Calculated properties

HSE06 hybrid DFT run on BaCa3Zn4Ge4 (C2/m) finished: unit cell volume = 565.6 Å³, number of formula units Z = 2
r2SCAN meta-GGA run on LiCN (Pmmn, no. 59) finished: unit cell volume = 71.34 Å³, number of formula units Z = 2
MACE-MPA-0 (machine-learned potential) run on double perovskite Ba₂CoWO₆ finished: unit cell volume = 564.3 Å³, number of formula units Z = 4
DFT (PBEsol) run on tungsten vanadium silicide (W₂VSi₆) (C222, no. 21) finished: unit cell volume = 234.7 Å³, number of atoms in the cell = 18
MS2 run on molybdenum tungsten silicide (Mo₃W₃Si₂) (R32, no. 155) finished: unit cell volume (hexagonal axes, 24 atoms) = 349.1 Å³, volume per atom = 14.55 Å³
r2SCAN meta-GGA run on Rb₄NaGeO₃(NH)(NH₂) (P-1, no. 2) finished: unit cell volume (Z = 2) = 477.1 Å³, volume per atom = 17.04 Å³
DFT (PBEsol) run on BaAg₂SnSe₂Te₂ (Fmm2, no. 42) finished: unit cell volume (Z = 4) = 952.9 Å³
r2SCAN meta-GGA run on sodium zinc sulfide (Na₂ZnS₂) (Ibam, no. 72) finished: unit cell volume = 417.0 Å³, number of atoms in the cell = 20
DFT (PBEsol) run on magnesium cadmium oxide (Mg₂CdO₃) (P2/m, no. 10) finished: unit cell volume = 129.3 Å³, number of atoms in the cell = 12
SCAN run on B2 MnV finished: unit cell volume = 23.18 Å³, number of atoms in the cell = 2
BEEF-vdW run on Al₂Ga₂P₃As (P3m1, no. 156) finished: unit cell volume = 173.1 Å³, number of formula units Z = 1
r2SCAN meta-GGA run on zirconium iridium silicide (Zr₃Ir₂Si₄) (C2/m, no. 12) finished: unit cell volume (Z = 2) = 296.6 Å³
r2SCAN+rVV10 run on magnesium niobium oxide (Mg₄Nb₂O₉) (P-3c1, no. 165) finished: unit cell volume (30 atoms) = 320.4 Å³
r2SCAN meta-GGA run on potassium cadmium arsenide (KCdAs) (P4/nmm, no. 129) finished: unit cell volume = 165.5 Å³, number of atoms in the cell = 6
r2SCAN meta-GGA run on tantalum tungsten carbide (Ta₂WC₃) (P-3m1, no. 164) finished: unit cell volume (Z = 1) = 65.36 Å³, volume per atom = 10.89 Å³
r2SCAN meta-GGA run on Pt₂In₁₄Ga₃O₈F₁₅ (R-3, no. 148) finished: unit cell volume (hexagonal axes) = 2001 Å³, number of formula units Z = 3, volume per atom = 15.88 Å³